Simulation summary

PdGeS3 (C2/m, #12) by r²SCAN+rVV10 -> ΔE_hull 0.0 meV atom⁻¹, cohesive energy of the solid 3.98 eV atom⁻¹, mass per unit volume 4.27 g/cm^3; vs measured: PdGeS3 (monoclinic): density 4.298 g/cm³ (X-ray density)
C12H16CdN2O8 (C2/m) by r²SCAN+rVV10 -> Vzz(N) -7.21 ×10²¹ V/m², electric field gradient asymmetry η at the nitrogen nucleus 0.19, N quadrupolar coupling magnitude 3.56 MHz, frequency of the uppermost N NQR line 2.84 MHz, Vzz(Cd) -7.16 ×10²¹ V/m², electric field gradient asymmetry η at the cadmium nucleus 0.32
CaLaNi2 (R3m, #160) by r²SCAN+rVV10 -> fractional change in magnetic moment per fractional change in volume -0.65, bulk modulus 35.4 GPa
pyrite CuTe2 by r²SCAN+D4 -> G-modulus 25 GPa, elastic modulus 66 GPa